First-principles data

With SevenNet-0 (machine-learned potential), we obtain for MoCuFeAl (#99) (remark: doubtful: it relaxed to a cell whose proportions differ from the given one's by over 8%) a volume of the conventional unit cell (4 atoms) of 50.58 Å³.